First-principles data

Sc2AlN3 (space group P-3m1) by GGA-PBEsol => unit cell volume 61.23 Å³, number of atoms in the cell 6, volume per atom 10.21 Å³
hexagonal RbHg(CO3)F (space group P-6) by r²SCAN => volume of the unit cell (Z = 1) 112.1 Å³
orthorhombic Na5Br4Cl (space group Immm) by r2SCAN+rVV10 => cell volume 496.8 Å³, number of atoms in the cell 20
triclinic Sr2Ni2As2N (space group P-1) by MACE-MPA-0 (machine-learned potential) => unit cell volume (Z = 1) 134.3 Å³
UNb2B6 (space group P6/mmm) by GGA-PBE => unit cell volume (9 atoms) 88.92 Å³
tetragonal MgHg4SeS4 (space group I-4) by r²SCAN => conventional cell volume (20 atoms) 518.8 Å³, volume per atom 25.94 Å³
hexagonal Hf2NbC3 (space group P63mc) by r²SCAN => conventional cell volume 144.4 Å³, number of atoms in the cell 12, volume per atom 12.03 Å³
hexagonal RbCuS (space group P63/mmc) by r²SCAN => cell volume V (Z = 2) 139.7 Å³
Li4Zn4AsP3 (space group P-43m) by SCAN => volume of the conventional unit cell 189.3 Å³, number of atoms in the cell 12
Cs4AuHCl2 (space group P2/m) by HSE => cell volume V 349.6 Å³, number of formula units Z 1
monoclinic YGa3N4 (space group Cm) by r²SCAN => unit cell volume (16 atoms) 207.8 Å³, volume per atom 12.99 Å³
CoPt2Ni3Si6 (space group P4mm) by SG4 => unit-cell volume (Z = 1) 148.1 Å³
rhombohedral SrZn3 (space group R-3m) by BEEF-vdW => cell volume V (hexagonal axes) 285.5 Å³, number of formula units Z 3
Nb5Si3 (space group I4/mcm) by PET-MAD (a learned potential that was trained on r2SCAN), at its own relaxed structure and not DFT's => unit-cell volume 516.5 Å³, number of atoms in the cell 32
trigonal Ca3Si2Te6 (space group P-31c) by r²SCAN => conventional cell volume (Z = 2) 757.0 Å³
orthorhombic NiSnSe (space group Pca21) by GGA-PBE => unit-cell volume 227.9 Å³, number of formula units Z 4
LaNiB (space group P21/c) by r²SCAN => unit-cell volume (12 atoms) 204.7 Å³
W2CoPt (space group Pmm2) by PET-OMat-S (machine-learned potential) => cell volume V (Z = 1) 57.94 Å³, volume per atom 14.49 Å³
triclinic AlPS2Se2 (space group P1) by r²SCAN => conventional cell volume 149.1 Å³, number of atoms in the cell 6, volume per atom 24.86 Å³
high quartz (SiO2) by PBE+D3(BJ) => unit cell volume (Z = 3) 124.5 Å³, volume per atom 13.83 Å³
hexagonal NbCu2 (space group P6/mmm) by OFR2 => volume of the conventional unit cell 40.01 Å³, number of formula units Z 1
trigonal Co4Nb2O9 (space group P-3c1) by r2SCAN+U => cell volume 327.9 Å³, number of atoms in the cell 30
orthorhombic Y3Mn2As2F7 (space group Immm) by r2SCAN+U => unit cell volume (28 atoms) 461.7 Å³, volume per atom 16.49 Å³
Pb2STe (space group P4/mmm) by r²SCAN => volume of the unit cell 123.7 Å³, number of atoms in the cell 4, volume per atom 30.93 Å³
cubic Si4Ge3C (space group P-43m) by r²SCAN => unit cell volume (Z = 1) 144.1 Å³, volume per atom 18.01 Å³
monoclinic Hf2TiTe6 (space group C2/m) by rVV10 => cell volume V (Z = 2) 560.2 Å³, volume per atom 31.12 Å³
In2GaAlN4 (space group P3m1) by PET-OMat-S (machine-learned potential) => cell volume (8 atoms) 108.6 Å³
orthorhombic La2Ni7P4 (space group Pmn21) by r²SCAN => volume of the unit cell 375.4 Å³, number of atoms in the cell 26
orthorhombic ZrSi2C3 (space group Imm2) by HSE => unit cell volume 144.8 Å³, number of formula units Z 2
SrCdCu4O6 (space group Pmm2) by HSE => unit cell volume (12 atoms) 152.2 Å³
monoclinic Hf3Si3N8 (space group Pm) by GGA-PBEsol => unit cell volume (14 atoms) 181.6 Å³
Ba2SrCaS4 (space group Imma) by HSE => unit cell volume (32 atoms) 927.3 Å³